{"formula": "gallium selenide", "sg": "P-6m2", "xc": "DFT (LDA)", "unit cell volume (Z = 4) [Å³]": 188.0}
{"formula": "La2Ni4ZnGe3", "sg": "P-4m2", "xc": "DFT-r2SCAN", "unit cell volume [Å³]": 170.6, "number of formula units Z": 1, "volume per atom [Å³]": 17.06}